Simulation summary

Q: What does r²SCAN+rVV10 give for C2H6Br2SSe (P21/c)?
A: The formation energy is -0.20 eV/atom.

Task: estimate the PBEsol result for Ca2Mg3InZn6 (I4mm).
Answer: formation energy -0.11 eV/atom

Task: estimate the r2SCAN result for Nb₄W₂AuHg (Pmma, #51).
Answer: formation energy 0.03 eV/atom

Q: What does r2SCAN give for TaRhPt2 (Amm2)?
A: The formation energy is -0.73 eV/atom.

Q: What does LDA give for ZrTiSe₃Te (P3m1, #156)?
A: The formation energy is -1.14 eV/atom.

Task: estimate the vdW-DF3-opt1 result for CuAgAl₂Te₄ (Ama2, #40) (remark: doubtful: it includes the strain energy of another functional's geometry).
Answer: formation energy -0.24 eV/atom

Task: estimate the r2SCAN result for niobium dioxide fluoride (NbO₂F) (Ima2, #46).
Answer: formation energy -3.06 eV/atom

Q: What does r²SCAN+rVV10 give for ZrN₂O₅ (P2, #3)?
A: The formation energy is -1.41 eV/atom.

Q: What does r2SCAN give for La₃Rh₂Ga₃ (C2/m, #12)?
A: The formation energy is -0.80 eV/atom.

Q: What does r2SCAN give for Nb3Rh (Pm-3n)?
A: The formation energy is -0.32 eV/atom.

Q: What does r2SCAN give for Ba2Pt (R-3m) (remark: doubtful: two programs disagree under PBEsol)?
A: The formation energy is -0.72 eV/atom.

Q: What does r2SCAN give for a configurationally random alloy of MnₓCo₁₋ₓSn₂ (x = 0.25) (I4/mcm, #140)?
A: The formation energy is 0.10 eV/atom.

Q: What does PET-OMat-S (machine-learned potential) give for Ga₃NAsSb (Imm2, #44)?
A: The formation energy is 0.00 eV/atom.

Q: What does r2SCAN give for Ta₄Nb₄Pt (I4/mmm, #139)?
A: The formation energy is -0.23 eV/atom.

Task: estimate the PBEsol result for Ti4PtZn (Cmmm).
Answer: formation energy -0.44 eV/atom

Task: estimate the r2SCAN result for VNi₂PdPt (P2₁/m, #11).
Answer: formation energy -0.24 eV/atom